DFT results

HSE06 gives La3NbO7 (space group Cmcm) a unit-cell volume (Z = 4) of 654.0 Å³.

r²SCAN gives RbCoC4O4 (space group I-4) a unit-cell volume of 346.8 Å³ and a number of formula units Z of 2.

r²SCAN predicts that CuCd (space group P4/mmm) has a unit-cell volume of 31.60 Å³ and a number of atoms in the cell of 2.

r²SCAN predicts that VOs3BeB7 (space group P63mc) has a unit-cell volume of 216.2 Å³, a number of atoms in the cell of 24 and a volume per atom of 9.010 Å³.

r²SCAN gives LiNbO3-type TiNiO3 (remark: not the ground state) a unit-cell volume (hexagonal axes, 30 atoms) of 300.4 Å³.

r2SCAN+U gives CrRu(BO3)2 (space group R-3) a unit-cell volume (hexagonal axes, Z = 3) of 267.9 Å³ and a volume per atom of 8.930 Å³.

r²SCAN predicts that FeGa2Sn (space group P4/mmm) has a unit-cell volume of 1492 Å³, a number of atoms in the cell of 80 and a volume per atom of 18.65 Å³.

r²SCAN predicts that Ca2SbN3 (space group C2/c) has a unit-cell volume (Z = 4) of 381.6 Å³.